* Sb3SiSe6 [R3]: r2SCAN meta-GGA unit cell volume (hexagonal axes, 30 atoms) 976.5 Å³, volume per atom 32.55 Å³
* Hf3CN2 [P21/m]: r2SCAN meta-GGA unit cell volume (12 atoms) 141.8 Å³
* CdTa2O6 [C2/m]: vdW-DF2 unit cell volume (18 atoms) 259.7 Å³
* CsPO3 (caesium metaphosphate) [Pbcm]: r2SCAN0 unit cell volume 412.8 Å³, number of atoms in the cell 20
* SnTe [F-43m]: DFT (PBEsol) unit cell volume 355.7 Å³, number of formula units Z 4
* NiCuF6 [R-3]: r2SCAN+U unit cell volume (hexagonal axes) 269.5 Å³, number of atoms in the cell 24
* ZrIrGe [P-6m2]: vdW-DF-cx unit cell volume (3 atoms) 49.84 Å³
* SnRb2BrCl5 [I4mm]: DFT (PBEsol) unit cell volume 530.1 Å³, number of formula units Z 2, volume per atom 29.45 Å³
* WVO5 [I4mm]: DFT (PBEsol) unit cell volume (14 atoms) 231.0 Å³
* ZnCa2O3 [P-3m1]: SevenNet-l3i5 (machine-learned potential) unit cell volume 76.18 Å³, number of atoms in the cell 6, volume per atom 12.70 Å³
* RhSc2Y [Pnma]: r2SCAN meta-GGA unit cell volume (Z = 4) 372.2 Å³
* Sc2Pt4AlSn [Amm2]: r2SCAN meta-GGA unit cell volume 280.8 Å³, number of formula units Z 2, volume per atom 17.55 Å³